Calculated properties

CaNb4O6 (P4/mmm)
functional: r²SCAN
ρλ along the worst axis: 23.4 ×10⁻¹⁶ Ω m²